{"compound": "rock-salt LaP", "space_group": "Fm-3m", "system": "Zr on La's site, in the growth that favours it most", "method": "r²SCAN+rVV10 with HSE06 band edges", "defect formation energy E^f for a mid-gap Fermi level [eV]": 0.23}
{"compound": "RhLi2Ga", "space_group": "P4/mmm", "method": "SCAN", "remark": "doubtful: it includes the strain energy of another functional's geometry", "formation energy from the elements [eV per atom]": -0.47}